When W₅O₁₁(PO₄)₂ [P2₁, No. 4] is calculated with r2SCAN+U, the average W Bader charge is 3.19 e, the average P Bader charge is 3.93 e and the average O Bader charge is -1.25 e.

We ran r²SCAN on Ca3Cu7Al2 [R-3m] and found that its unscreened Drude plasma frequency ħω_p is 3.96 eV, its minimum unscreened plasma energy over polarizations is 3.75 eV, its energy of the lowest plasmon mode is 12.13 eV, its −ε′/ε″ (633 nm) is 1.0, its fraction of incident sunlight absorbed by an opaque specimen is 26 % and its visible light transmittance of a 10 nm film is 38 %.

When Rb₆SrBr₈ [R3̄, No. 148] is calculated with r2SCAN+rVV10, the CBM effective mass is 0.40 m₀.

When MgCd₂Zn₂O₅ [Cm, No. 8] is calculated with DFT-LDA, the CBM effective mass is 0.10 m₀.